Calculated properties

| crystal | space group | method | strong-absorption edge at α = 10 × 10⁴ cm⁻¹ [eV] | R(589 nm) [%] | index of refraction at 589 nm | absorption index k at 589 nm | index of refraction at 193 nm | absorption index k at 193 nm |
|---|---|---|---|---|---|---|---|---|
| BiCs$_{6}$SbSe$_{6}$ | R3m, no. 160 | DFT-HSE06 | 3.173 | 15.10 | 2.271 | 0.000 | 1.678 | 1.298 |